Calculated properties

When LaTi15O24 (space group R-3) (u: 5.7, double counting: following, bands: pbesol, kelvin: 600) is calculated with PBEsol+DMFT at 600 K with U = 5.7 eV, the magnetic ions' share of the states at the poorer edge of the gap by DMFT, taken as 0 if there is no gap or a wide band sets it is 89 %.
When electrons in CaLa2PdO6 (space group P21/c) is calculated with HSE06 + SOC, the Seebeck coefficient at 900 K (doping 1e+18 per cm³) is -824 μV/K, the Seebeck coefficient at 900 K (doping 1e+19 per cm³) is -626 μV/K, the Seebeck coefficient at 900 K (doping 1e+20 per cm³) is -428 μV/K and the Seebeck coefficient at 900 K (doping 1e+21 per cm³) is -232 μV/K.
We ran r²SCAN on BaZn(SO4)2 (space group P-3) and found that its highest polar longitudinal frequency is 1213 cm-1.
When hexagonal Ga₃PdSc₃Ge₂ (space group #189) is calculated with HSE06, the density of states within about 0.2 eV of the Fermi level is 0.342 states/eV per atom.